DFT results

Q: What does hybrid DFT (HSE06) give for RuOF2 (space group Cmmm)?
A: The calculated bandgap is 2.25 eV.

Task: estimate the hybrid DFT (HSE06) result for monoclinic GaPtCr (space group Cm).
Answer: calculated bandgap 0.00 eV

Q: What does r2SCAN+rVV10 give for cubic LuAgCs2Cl6 (space group Fm-3m)?
A: The calculated bandgap is 4.25 eV.

Experiment gives GaAs (cubic, F-43m) a band gap of 1.35 eV.
Q: What does DFT (r2SCAN) give for GaAs (space group P63/mmc)?
A: The calculated bandgap is 0.00 eV.